crystal	theory	work of separation per unit area [J m-2]	minimum atom–atom distance between film and substrate [Å]	interfacial dipole [eV]
P21/c As2Se3(010)/Fm-3m Ar(110) interface	r2SCAN+rVV10	0.13	3.54	0.09